Calculated properties

KInCl3F (space group P6322) / DFT-r2SCAN / formation enthalpy: -1.99 eV per atom
S4 Sn1 Tl2 Zr1 (space group C2/c, no. 15) / DFT-r2SCAN / conduction-band effective mass: 0.35 mₑ